Simulation summary

AgHg2AlTe4 (I-42m, tetragonal) was studied in G0W0 with spin-orbit coupling, where its calculated electronic band gap equals 0.78 eV.